First-principles data

Y7Cu16TaO32 (C2) was studied in r²SCAN+U, where its calculated gap's slope with the logarithm of the volume equals 0.29 eV, its gap's slope with pressure equals -1.6 meV per GPa and its growth of the moments for 1% more volume equals 0.07 %.